We ran r2SCAN+SOC on holes in zeta-vanadium pentoxide (space group C2/m) (remark: The holes are so heavy that they may hop rather than move in bands, which the calculation assumes) and found that its Seebeck coefficient at 900 K (doping 1e+18 per cm³) is 782 μV/K, its Seebeck coefficient at 900 K (doping 1e+19 per cm³) is 585 μV/K, its Seebeck coefficient at 900 K (doping 1e+20 per cm³) is 386 μV/K and its Seebeck coefficient at 900 K (doping 1e+21 per cm³) is 187 μV/K. When NbWSi (space group Pnma) is calculated with DFT (PBEsol), the lowest optical phonon at the zone centre (negative if imaginary) is 92.28 cm⁻¹. We ran DFT (r2SCAN) on Cu5Ga3 (space group Cmmm) and found that its colour CIELAB (L*) is 90, its colour CIELAB (a*) is -3, its colour CIELAB (b*) is 10 and its colour CIELAB (C*) is 10. We ran PBE0 on Be2Hg4TeSe5 (space group Cm) (-4.5% biaxial strain in the (001) plane) and found that its calculated band gap is 1.62 eV. When Hf4Rh5Ir (space group C2/m) is calculated with DFT (r2SCAN), the states at the Fermi level is 0.36 per eV per atom. When YTiTaIr2 (space group I-4m2) is calculated with DFT (r2SCAN), the electrons per atom (filled shells, Y 4d) is 1.9, the band centre from the Fermi level (filled shells, Y 4d) is -2.38 eV, the electrons per atom (filled shells, Ti 3d) is 2.8, the band centre from the Fermi level (filled shells, Ti 3d) is -2.34 eV, the electrons per atom (filled shells, Ta 5d) is 4.0 and the band centre from the Fermi level (filled shells, Ta 5d) is -2.83 eV. When MgFeV(P2O7)2 (space group P1) is calculated with r2SCAN+U, the Curie temperature is 8.8 K, the mean field temperature is 13 K, the Curie Weiss temperature is -12 K, the magnon bandwidth is 4.0 meV, the spin wave stiffness is 18 meV Å² and the exchange stiffness is 0.08 pJ/m. When Cs2U3PuO12 (space group R-3m) is calculated with r2SCAN+U, the energy above hull is 32 meV/atom and the density is 6.63 g/cm³. We ran DFT (r2SCAN) on skutterudite Co2Ge3S3(10-11) (space group R-3) (outermost layer Ge2S2, subsurface GeS2 and, on the other side, outermost layer GeS2, subsurface Ge, pattern: 2 of 2 that end so) and found that its mean surface energy is 1.02 J/m² and its mean tensile surface stress averaged over directions is 0.1 N/m. When Ta5Pt2 (space group I4/mmm) is calculated with EAM (force field) (remark: doubtful: it relaxed to a cell whose proportions differ from the given one's by over 8%; without LO-TO splitting), the top optical phonon is 143 cm-1. When hexagonal Co(0001) on top of CdF2(111) is calculated with r2SCAN+rVV10 with HSE06 band edges (remark: this method failed a lab check: a barrier's change between two metals on one substrate), the electron barrier is 0.587 eV and the hole barrier is 4.64 eV. We ran r2SCAN+rVV10 on Ag2InSiTe4 (space group Fmm2) and found that its width of hyperbolic range is 0.78 eV and its mean interband ε2 from 800 to 2500 nm is 1.8. We ran DFT (r2SCAN) on LuZnPO (space group R-3m) (at 600 K) and found that its lattice thermal conductivity (a) is 3.5 W/(m K), its lattice thermal conductivity (b) is 3.5 W/(m K) and its lattice thermal conductivity (c) is 2.1 W/(m K). When BaHgS2 (space group Pmc21) is calculated with the RPA on formation and cohesion (on r2SCAN's orbitals), the cohesive energy by the RPA is 3.31 eV per atom and the formation energy by the RPA is -1.393 eV per atom. When Pd(111)/Pd2Si(11−21) is calculated with r2SCAN+rVV10 (remark: this method failed its lab check), the work of separation is 3.82 J/m², the work of adhesion (at most twice the metal's surface energy) is 3.78 J/m² and the contact angle is 0 degrees. We ran GFN1-xTB (tight binding) on SnGe5Si2 (space group R3m) and found that its calculated band gap is 0.00 eV. We ran hybrid DFT (HSE06) on Na2DyTmSe4 (space group P2/m) (remark: 4f levels left out) and found that its calculated band gap is 2.64 eV. When La2NiO4 (space group P42/ncm) is calculated with r2SCAN+U, the electron density of states mass is 0.86 m_e, the effective density of conduction states at 300 K is 2e+19 per cm³, the distance to the next conduction band of its spin is 0.21 eV, the hole mass is 1.1 m_e, the hole density of states mass is 4.0 m_e and the effective density of valence states at 300 K is 2e+20 per cm³. We ran r2SCAN with HSE06 band edges on Sb vacancy in Hf2Pd2AlSb (space group I-42d) (in the growth that favours it most) and found that its formation energy with Fermi level in mid gap is 3.48 eV. When PbSe(100) covered by SrTiO3(100) is calculated with r2SCAN+rVV10 with HSE06 band edges, the valence offset (film less substrate) is -2.67 eV. When NaIn2CrF6 (space group Fm-3m) is calculated with hybrid DFT (HSE06), the sizes of the largest moments within atomic spheres (Cr) is 2.44 μB. When C9H8N4O2S (space group P-1) is calculated with r2SCAN+rVV10, the hole mass (at 3° from the normal to the bc plane) is 8.6 m_e and the hole mass (along b) is 13 m_e. We ran PET-MAD-S 1.6 (machine-learned potential) on Hf2Ta3VC4 (space group C2) and found that its volume is 13.2 Å³/atom. When NaCdGe (space group Imm2) is calculated with DFT (r2SCAN), the unscreened plasma energy of free electrons is 3.25 eV, the least unscreened plasma energy over polarisations is 2.97 eV, the lowest plasmon is 11.41 eV, the interband onset is 0.40 eV, the sunlight absorbed by an opaque piece is 52 % and the daylight through a 10 nm film is 20 %. When chalcopyrite CuAlSe2 (space group I-42d) (at 600 K) is calculated with DFT (r2SCAN), the cubic forces at classical thermal displacements percent of harmonic is 29, the four phonon percent of heat carrying phonons scattering is 26 and the tunnelling percent of conductivity is 6. We ran HSEsol on Sc2ZnAl (space group P4/mmm) and found that its bulk modulus is 85 GPa. When LaYCu2O4 (space group P-3m1) is calculated with WC (remark: doubtful), the hole mass (harmonic mean over directions) is 2.299 m_e. We ran r2SCAN+rVV10 on bismuth disulfide(311) (space group C2/m) (outermost layer S, subsurface S and Bi, from the bulk band edges) and found that its surface electron affinity is 4.25 eV. We ran hybrid DFT (HSE06) on Bi substituting for Sr in LiSrP (space group P-6m2) (1 in 8) and found that its substitution energy is 2.78 eV. We ran DFT (r2SCAN) on Sr5SnGe2 (space group I4/mcm) and found that its plasma frequency is 0.50 eV, its rms Fermi velocity is 1.93 ×10⁵ m/s, its resistivity times mean free path is 434 ×10⁻¹⁶ Ω m², its lowest plasma frequency is 0.33 eV, its highest plasma frequency is 0.56 eV and its resistivity times mean free path along best axis is 325 ×10⁻¹⁶ Ω m². When Ba4IrAuI2 (space group P2/m) is calculated with r2SCAN+rVV10, the mean Bader basin volume (Ba) is 30.0 Å³, the mean Bader basin volume (Ir) is 41.4 Å³, the mean Bader basin volume (Au) is 42.8 Å³ and the mean Bader basin volume (I) is 52.3 Å³. We ran DFT (r2SCAN) on Pd7Pt2 (space group P-31m) and found that its Curie temperature is 357 K, its mean field temperature is 445 K, its Curie Weiss temperature is 444 K and its magnon bandwidth is 802 meV.